{"compound": "triclinic PbSnCd2Ge2P2As2", "space_group": "P1", "system": "+1.6% biaxial strain parallel to (100)", "method": "DFT (r2SCAN)", "longest distance from P to its first shell of neighbours [Å]": 2.733, "strain normal to the (100) plane [%]": -1.248}